First-principles data

Formula; Space group; Theory; 300 K thermoelectric power (TEP) without doping [μV/K]; 600 K thermoelectric power (TEP) without doping [μV/K]; 900 K thermoelectric power (TEP) without doping [μV/K]
BaMg4Ge3; P4/mmm; HSE06+SOC; 36; 37; 31